Within r2SCAN+rVV10, Ag2PbAuBr8 [P2/m] is found to have a resistivity × MFP, worst axis of 121 ×10⁻¹⁶ Ω m² and a current spin polarization of -60 %.
anti-CdI2-type Ti2O [P-3m1] was studied in DFT (r2SCAN), where its resistivity × MFP, worst axis equals 20.8 ×10⁻¹⁶ Ω m².
Within DFT (r2SCAN), RhPt8Ga6 [R-3] is found to have a resistivity × MFP, worst axis of 15.5 ×10⁻¹⁶ Ω m².
Within DFT (r2SCAN), Pd5Ge [Cmmm] is found to have a resistivity × MFP, worst axis of 29.8 ×10⁻¹⁶ Ω m².
MnSb4 [C2/m] was studied in r2SCAN+rVV10, where its resistivity × MFP, worst axis equals 37.7 ×10⁻¹⁶ Ω m².
Within DFT (r2SCAN), CaZrNbIr2 [I-4m2] is found to have a resistivity × MFP, worst axis of 20.9 ×10⁻¹⁶ Ω m².
Within DFT (r2SCAN), La2PtAu3Ga4 [P-4m2] is found to have a resistivity × MFP, worst axis of 48.8 ×10⁻¹⁶ Ω m².
Nb6Cr5Fe [Immm] was studied in DFT (r2SCAN), where its resistivity × MFP, worst axis equals 10.8 ×10⁻¹⁶ Ω m² and its current spin polarization equals -1 %.
Within DFT (r2SCAN), Gd3Ir [Pnma] is found to have a resistivity × MFP, worst axis of 41.4 ×10⁻¹⁶ Ω m² and a current spin polarization of -2 %.
Within DFT (r2SCAN), YMgCo2Ge2 [P-3m1] is found to have a resistivity × MFP, worst axis of 27.8 ×10⁻¹⁶ Ω m² and a current spin polarization of 49 %.
Within DFT (r2SCAN), CuAg5Zn2 [Amm2] is found to have a resistivity × MFP, worst axis of 11.7 ×10⁻¹⁶ Ω m².
AgMnSe2 [P-3m1] was studied in DFT (r2SCAN), where its resistivity × MFP, worst axis equals 39.6 ×10⁻¹⁶ Ω m² and its current spin polarization equals 100 %.
La2In2Sn [Cmcm] was studied in DFT (r2SCAN), where its resistivity × MFP, worst axis equals 90.9 ×10⁻¹⁶ Ω m² and its current spin polarization equals 17 %.
NiPt2Cu [R-3m] was studied in DFT (r2SCAN), where its resistivity × MFP, worst axis equals 12.1 ×10⁻¹⁶ Ω m² and its current spin polarization equals 11 %.
Within DFT (r2SCAN), LaMg2Pd9 [P4/mmm] is found to have a resistivity × MFP, worst axis of 15.5 ×10⁻¹⁶ Ω m².